First-principles data

We ran r²SCAN+rVV10 on bcc Mo(110) on a C-type Gd2O3(110) substrate (remark: this method failed a lab check: work of separation) and found that its interfacial work of separation is 1.50 J/m². We ran r²SCAN+rVV10 on cubic ZrO2(111) on an orthorhombic Zn2SnO4(101) [spinel (111)] substrate and found that its interfacial work of separation is 0.880 J/m², its shortest distance across the interface is 1.86 Å and its interface dipole (ID) is -0.711 eV.